{"formula": "zinc-blende SiGe", "xc": "GFN1-xTB (tight binding)", "volume of the conventional unit cell [Å³]": 185.1, "number of formula units Z": 4}
{"formula": "CoNiGeSi3", "sg": "R3m, No. 160", "xc": "DFT-PBEsol", "unit cell volume (hexagonal axes, 18 atoms) [Å³]": 237.5}
{"formula": "Hg3Zn", "sg": "Fm-3m, No. 225", "xc": "DFT-PBEsol", "unit cell volume [Å³]": 345.7, "number of formula units Z": 4}
{"formula": "Hf6AlP2", "sg": "Ibam, No. 72", "xc": "r2SCAN+rVV10", "unit cell volume (36 atoms) [Å³]": 657.7}
{"formula": "Cs2PbSnI6", "sg": "P4/mmm", "xc": "DFT-PBE", "cell volume V (Z = 1) [Å³]": 513.9, "volume per atom [Å³]": 51.39}
{"formula": "α-CdSO4", "xc": "revTPSS", "cell volume [Å³]": 150.2, "number of formula units Z": 2}
{"formula": "Cd2BeO3", "sg": "Cmc21, No. 36", "xc": "DFT-HSE06", "cell volume V (Z = 4) [Å³]": 289.4}
{"formula": "Sr5PtC2S2", "sg": "Cm", "xc": "DFT-r2SCAN", "volume of the conventional unit cell (160 atoms) [Å³]": 4523}
{"formula": "BiNi2GaO6", "sg": "R3", "xc": "HSEsol", "unit cell volume (hexagonal axes) [Å³]": 309.2, "number of formula units Z": 3}
{"formula": "Sc2FeCo3", "sg": "P63/mmc, No. 194", "xc": "DFT-r2SCAN", "remark": "doubtful", "unit cell volume [Å³]": 168.1, "number of formula units Z": 2, "volume per atom [Å³]": 14.01}
{"formula": "L12 VRh3", "xc": "SevenNet-0 (machine-learned potential)", "conventional cell volume (4 atoms) [Å³]": 55.58, "volume per atom [Å³]": 13.90}
{"formula": "HgSnAs2", "sg": "I-42d, No. 122", "xc": "HISS", "unit-cell volume [Å³]": 445.4, "number of atoms in the cell": 16}
{"formula": "Cu2Hg(CN)4", "sg": "P1", "xc": "r2SCAN+rVV10", "unit-cell volume [Å³]": 171.5, "number of formula units Z": 1, "volume per atom [Å³]": 15.59}
{"formula": "Ag3Au5", "sg": "Amm2, No. 38", "xc": "r2SCAN+rVV10+SOC", "volume of the unit cell [Å³]": 272.0, "number of formula units Z": 2}
{"formula": "In2GaSbAs4", "sg": "I-4, No. 82", "xc": "rev-vdW-DF2", "cell volume V [Å³]": 477.9, "number of formula units Z": 2}
{"formula": "Mg10Al3Tl", "sg": "Cm", "xc": "PET-MAD-S 1.6 (machine-learned potential)", "unit-cell volume [Å³]": 603.6, "number of formula units Z": 2}